Computed values

With r²SCAN shifted to the HSE06 gap, we obtain for B<sub>2</sub>MgO<sub>16</sub>S<sub>4</sub> [C2/c] a refractive index along the c axis at 589 nm of 1.57, a n(589 nm) for E ⊥ bc of 1.58 and a b-axis refractive index at 589 nm of 1.59.
Calculations on In<sub>5</sub>Cl<sub>9</sub>(10-11) on Sr<sub>3</sub>SiO<sub>5</sub>(101) with r²SCAN+rVV10 yield a separation work of 0.85 J/m^2, a shortest interatomic distance across the interface of 1.98 Å and a potential step due to the interface dipole of 1.89 eV.